- triclinic Mg4HfN4 (P-1): r²SCAN, averaged at 300 K, over all directions direction-averaged hole mass 3.13 m_0